{"formula": "wurtzite CdTe", "sg": "P63mc", "case": "Cr on Cd's site", "xc": "HSE06", "transition level above valence band (+1/0) [eV]": 0.04, "transition level below conduction band (+1/0) [eV]": 1.58, "transition level above valence band (0/-1) [eV]": 1.38, "transition level below conduction band (0/-1) [eV]": 0.23, "measured": "CdTe (F-43m): defect level above the valence band 1.3 eV (for Cr, single acceptor (0/-))"}
{"formula": "Sr2CaZn", "sg": "Imm2", "xc": "r2SCAN", "formation energy [eV per atom]": -0.1}
{"formula": "CdHgS2", "sg": "R3m", "case": "+1.5% biaxial strain in the (10-10) plane", "xc": "PBEsol", "energy relative to the unstrained cell [meV/atom]": 2.722, "mean in-plane stress, positive in tension [GPa]": 1.159}
{"formula": "GeAs2O4", "sg": "P21/c", "case": "N_O, site multiplicity 4, Wyckoff letter e, coordinates 0.17 0.23 0.81", "xc": "HSE06", "remark": "further charges may be stable", "transition level above valence band (+1/-1) [eV]": 1.11, "transition level below conduction band (+1/-1) [eV]": 2.87}
{"formula": "C2H6ClNO4S2", "sg": "P21/c", "xc": "HSE06", "calculated band gap [eV]": 5.4}
{"formula": "CuSnTe2", "sg": "R-3m", "xc": "PBEsol", "lowest optical phonon at the zone centre (negative if imaginary) [cm⁻¹]": 78.72, "resistivity from phonons at 300 K (in the basal plane) [μΩ cm]": 24.32, "resistivity from phonons at 300 K (along c) [μΩ cm]": 21.31, "electron-phonon coupling constant λ": 0.516, "electrons' mean free path at 300 K [nm]": 6.981}
{"formula": "TiMnAs", "sg": "Pnma", "xc": "r2SCAN", "magnetic moment [μB per atom]": 0.7}
{"formula": "YScCS", "sg": "P63mc", "xc": "PET-OMat-S (machine-learned potential)", "bulk modulus [GPa]": 111}
{"formula": "ScInTe3", "sg": "Cmc21", "xc": "MPB, on r²SCAN with the gap of HSE06", "least pitch of two waveguides at 1310 nm [nm]": 957}
{"formula": "RbTlIrCl6", "sg": "P312", "xc": "r²SCAN+rVV10", "electron mass (along c) [m_e]": 33}
{"formula": "CdGa2Cl4", "sg": "Pbam", "xc": "r²SCAN+rVV10", "calculated band gap [eV]": 2.9}
{"formula": "LaTlSSe", "sg": "P-6m2", "case": "with the lattice vectors of YTlSSe", "xc": "r2SCAN", "lowest optical phonon at the zone centre (negative if imaginary) [cm⁻¹]": 40.31, "mean electronic relative permittivity": 7.428, "long-wavelength refractive index (mean over directions)": 2.725, "birefringence (extraordinary less ordinary index)": 0.139}
{"formula": "Ca3(PO4)2 (TCP)", "sg": "R-3m", "case": "H_i", "xc": "r²SCAN with HSE06 band edges", "transition level above valence band (+1/-1) [eV]": 4.62, "transition level below conduction band (+1/-1) [eV]": 2.87}
{"formula": "2-MnP4", "sg": "P-1", "case": "interstitial H", "xc": "r²SCAN with HSE06 band edges", "transition level above valence band (+1/0) [eV]": 0.90, "transition level below conduction band (+1/0) [eV]": 0.64, "transition level above valence band (0/-1) [eV]": 1.41, "transition level below conduction band (0/-1) [eV]": 0.13}
{"formula": "monoclinic zirconium oxide", "sg": "P21/c", "case": "Mo_i", "xc": "r²SCAN with HSE06 band edges", "remark": "further charges may be stable", "zero phonon line (hole capture at charge +2) [eV]": 2.77, "relaxation energy (hole capture at charge +2) [eV]": 0.91, "emission peak if radiative (hole capture at charge +2) [eV]": 1.86, "emission width at 300 K (hole capture at charge +2) [eV]": 0.63}
{"formula": "Pt8Pd", "sg": "I4/mmm", "case": "(110) surface, 17.6 Å film", "xc": "BEEF-vdW", "density of states within about 0.2 eV of the Fermi level [states/eV per atom]": 1.862}